Simulation summary

| Compound | Space group | System | Method | Remark | Result | experimental value |
|---|---|---|---|---|---|---|
| B2 TiOs | Pm-3m | - | r²SCAN | metallic, and in good metals electrons carry most of the heat | electronic part of the thermal conductivity at 300 K derived from the electrical resistivity via the W–F law 170 W/(m·K); bulk modulus divided by modulus of rigidity 1.80; longitudinal speed of sound 5.83 km/s; transverse acoustic velocity 3.30 km/s; Debye velocity 3.67 km/s; Θ<sub>D</sub> 446 K; minimum lattice thermal conductivity 1.2 W/(m·K) | - |
| CuPtS<sub>4</sub> | C2/c, #15 | - | r²SCAN+rVV10 | - | number of 3d electrons per copper atom in filled states 9.6; Cu 3d-band center vs. E<sub>F</sub> (occupied states) -3.19 eV; number of 5d electrons per platinum atom in filled states 8.6; Pt 5d-band center vs. E<sub>F</sub> (occupied states) -3.43 eV; number of 3p electrons per sulfur atom in filled states 4.3; S 3p-band center vs. E<sub>F</sub> (occupied states) -4.62 eV | - |
| Al<sub>4</sub>SiO<sub>8</sub> | C2/m, #12 | substitutional phosphorus impurity at the silicon site | r²SCAN with HSE06 band edges | - | PL band width W(300 K) for hole capture by the 0 state 1.02 eV | - |
| Sc2PtAu | Pmc21 | - | r²SCAN | - | heat of formation -1.08 eV per atom | - |
| C<sub>18</sub>H<sub>20</sub>Cu<sub>2</sub>I<sub>2</sub>N<sub>2</sub>O<sub>4</sub>S<sub>2</sub> | P-1, #2 | - | r²SCAN+rVV10 | - | formation energy relative to the convex hull 185 meV/atom; atomization energy per atom 4.72 eV per atom; theoretical density 2.40 g/cm3; formation energy E<sub>f</sub> calculated with spin–orbit coupling (SOC) -0.239 eV per atom | - |
| Cd<sub>6</sub>SeTe<sub>5</sub> | P-4m2, #115 | - | GGA-PBEsol | - | elastic constant C<sub>13</sub> 37.03 GPa; elastic constant C<sub>33</sub> 53.02 GPa; elastic constant C<sub>44</sub> 19.79 GPa; Poisson's ratio (Hill) 0.350; speed of sound (longitudinal, polycrystalline) 3.263 km/s; speed of sound (shear waves, polycrystal) 1.566 km/s | - |
| MgZnO<sub>2</sub> | P3m1, #156 | uniaxial strain ∥ [11-20]: -3% | rigid-ion Morse (force field) | - | cell volume per atom 11.8 Å³ per atom | - |
| Zr3Bi2Sb | Cmcm | (010) surface | r²SCAN+rVV10 | - | surface formation energy 0.96 J/m2 | - |
| Ti<sub>3</sub>NbCN<sub>3</sub> | Pmm2, #25 | at the lattice parameters of Ti<sub>3</sub>VCN<sub>3</sub> | AM05 | - | density of states within about 0.2 eV of the Fermi energy 0.361 states/eV per atom | - |
| Ba<sub>2</sub>Si<sub>5</sub>N<sub>8</sub> | Pmn2<sub>1</sub>, #31 | silicon self-interstitial | r²SCAN with HSE06 band edges | further charges may be stable | unpaired electron count at charge +4 0.00; unpaired electron count at charge +2 0.00; unpaired electron count at charge +1 1; unpaired electron count at charge 0 0.00 | - |
| Zr2CAs | P63/mmc | (10-11) surface | r²SCAN | - | surface formation energy 1.73 J/m2 | - |
| Bi<sub>4</sub>S<sub>3</sub>O<sub>4</sub> | Amm2, #38 | - | SevenNet-l3i5 (machine-learned potential) | - | heat of formation -0.87 eV per atom | - |
| As<sub>2</sub>SO<sub>6</sub> | P2<sub>1</sub>2<sub>1</sub>2, #18 | substitutional tin impurity at the arsenic site | r²SCAN+rVV10 with HSE06 band edges | - | zero-phonon transition energy for electron capture by the q = 0 defect 3.93 eV; Franck-Condon shift d<sub>FC</sub> for capture of an electron by a center of charge 0 1.26 eV; mean phonon energy E<sub>ph</sub> for capture of an electron by the 0 charge state 63 meV; configuration-coordinate crossing-point barrier for electron capture by the 0 charge state 1.42 eV; peak emission energy E<sub>em</sub> for electron capture at charge 0 (if radiative) 2.67 eV; PL band width W(300 K) for electron capture by the 0 state 0.73 eV | - |
| C<sub>12</sub>H<sub>6</sub>N<sub>4</sub>O<sub>2</sub>S<sub>2</sub> | P2<sub>1</sub>/c, #14 | - | r²SCAN+rVV10 | - | hole eff. mass (b direction) 1.3 m_0; effective mass of holes in the a direction 1.5 m_0; out-of-plane hole effective mass (⊥ ab) 31 m_0 | - |
| Cu2TiGa | Fm-3m | - | r²SCAN | - | ratio of absorption cross-section to particle volume for a small sphere suspended in water at wavelengths of 400 to 700 nm 13 μm²/μm³; ratio of absorption cross-section to particle volume for a small sphere suspended in water at wavelengths of 700 to 1350 nm 6.8 μm²/μm³ | - |
| MoCr4 | I4/m | - | r²SCAN | - | largest local spin moment inside an integration sphere 2.32 μ_B; stabilization energy of the best altermagnetic state over the best competing magnetic state -325 meV per magnetic atom | - |
| ZnF<sub>3</sub> | Pm-3m, #221 | - | r²SCAN | - | C<sub>11</sub> 213 GPa; C<sub>12</sub> 34.2 GPa; C<sub>44</sub> 21.7 GPa | - |
| AgCuS | Pnma, #62 | - | r²SCAN + SOC | The undoped crystal's own electrons and holes change the coefficient by 10 μV/K or more up to 10¹⁸ per cm³ at 600 K and up to 10¹⁹ at 900 K, and the second set's often at heavier doping and lower temperature too. Those values, of which some even have their sign reversed, hang on the gap, and on giving electrons and holes the same relaxation time. r2SCAN usually makes a gap too narrow | undoped conductivity σ along lattice vector c divided by scattering time τ at 300 K 5.4e-06 ×10¹⁸ per Ω m s; undoped conductivity σ along lattice vector c divided by scattering time τ at 600 K 0.012 ×10¹⁸ per Ω m s; undoped conductivity σ along lattice vector c divided by scattering time τ at 900 K 0.22 ×10¹⁸ per Ω m s | - |
| Mg<sub>2</sub>Co<sub>3</sub>CrS<sub>8</sub> | R-3m, #166 | - | r²SCAN | - | bulk modulus K 100 GPa | - |
| rhombohedral LaAlO<sub>3</sub> | - | substitutional nitrogen impurity at the oxygen site next to a substitutional nitrogen impurity at the oxygen site | r²SCAN | - | ΔE relative to the closest pair (lowest found, q = -2, d = 5.37 Å) -0.07 eV | - |
| Tl<sub>3</sub>Cu<sub>3</sub>Ta<sub>2</sub>S<sub>8</sub> | C2, #5 | copper-on-tantalum antisite defect | DD-RSH-CAM | - | (+/−) charge transition level above the VBM 1.18 eV; (+/−) charge transition level below the CBM 1.92 eV; (−/2−) charge transition level above the VBM 1.55 eV; (−/2−) charge transition level below the CBM 1.55 eV; (2−/3−) charge transition level above the VBM 1.79 eV; (2−/3−) charge transition level below the CBM 1.31 eV | - |
| NaAgCl<sub>4</sub> | P2<sub>1</sub>/c, #14 | - | HSE | - | calculated single-layer band gap 2.23 eV | - |
| Li<sub>6</sub>Br<sub>5</sub>Cl | C2/m, #12 | - | r²SCAN | - | calculated energy gap 5.93 eV | - |
| TiTa2Au | P4mm | - | r²SCAN | - | average Bader volume per Ti atom 11.0 Å^3; average Bader volume per Ta atom 17.8 Å^3; average Bader volume per Au atom 22.9 Å^3 | - |
| SrMg<sub>2</sub>IrGa | P4/mmm, #123 | 193Ir Mössbauer spectrum | r²SCAN | - | isomeric shift of iridium referred to Ir metal 0.78 mm/s | - |
| F-43m BP(110) on I-42m Ag2ZnSnS4(001) | - | - | r²SCAN+rVV10 | - | work of interfacial separation 0.546 J/m2; d<sub>min</sub> (film–substrate) 2.39 Å; interface dipole potential -0.120 eV | - |
| SrPdMnSi2 | F222 | - | GGA-PBEsol | - | cell volume per atom 17.6 Å³ per atom | - |
| Sc<sub>3</sub>RuAl<sub>3</sub>Si<sub>2</sub> | P-62m, #189 | - | r²SCAN | - | cell volume per atom 17.1 Å³ per atom | - |
| In<sub>2</sub>Ge<sub>2</sub>O<sub>7</sub>(010) (C2/m)/SrN<sub>6</sub>(113) (Fddd) | - | - | r²SCAN+rVV10 | - | work of interfacial separation 1.19 J/m2; d<sub>min</sub> (film–substrate) 2.27 Å; interface dipole potential 1.21 eV | - |
| RbLaMgCl6 | P-31c | - | r²SCAN+rVV10 | - | ⟨q<sub>Bader</sub>⟩(Rb) 0.88 e; ⟨q<sub>Bader</sub>⟩(La) 2.13 e; ⟨q<sub>Bader</sub>⟩(Mg) 1.74 e; ⟨q<sub>Bader</sub>⟩(Cl) -0.79 e | - |
| stannite Cu<sub>2</sub>ZnSnS<sub>4</sub> | - | (101) surface, half a plane of Zn termination above S, from the bulk band edges | r²SCAN | - | valence band maximum below the vacuum level 5.06 eV | Cu2ZnSnS4 (I-4): surface ionisation energy 5.28 eV (single crystal, XPS) |
| PtRh<sub>2</sub>Te<sub>2</sub> | Ibam, #72 | - | r²SCAN | - | bulk modulus K 145 GPa | - |